First-principles data

When LiErP₄O₁₂ in C2/c is calculated with r2SCAN shifted to the HSE06 gap, the long-wavelength index of refraction is 1.61, the electronic dielectric constant is 2.58, the n(589 nm) is 1.62, the double refraction at long wavelengths is 0.027, the optical anisotropy Δn (589 nm) is 0.028 and the Abbe value is 82.
When yttrium hafnium nitride (Y₃HfN₄) in Cmmm is calculated with r2SCAN, the modulus of rigidity is 147 GPa and the Young's modulus E is 353 GPa.
We ran PBEsol on iron manganese silicide (FeMn₂Si₂) in Immm (remark: without LO-TO splitting) and found that its highest optical phonon frequency at Γ is 531 cm-1.
When LaMgIn₃ intermetallic in I4̄m2 is calculated with r2SCAN, the ρλ figure of merit along the worst transport axis is 23.3 ×10⁻¹⁶ Ω m².